Calculated properties

- MnPdO6 [P1]: r2SCAN+rVV10 shifted to the HSE06 gap long-wavelength refractive index 3.03, ε∞ 9.20, 589 nm refractive index 4.07, Δn (long-wavelength limit) 0.609, Δn at 589 nm 0.988, direct optical absorption onset E_onset at 1 μm⁻¹ 1.98 eV
- Ba2ZnSi2O7 [C2/c], electrons: HSE06 + SOC thermoelectric power (TEP) at 900 K with doping of 1e+18 per cubic centimetre -527 μV/K, thermoelectric power (TEP) at 900 K with doping of 1e+19 per cubic centimetre -330 μV/K, thermoelectric power (TEP) at 900 K with doping of 1e+20 per cubic centimetre -150 μV/K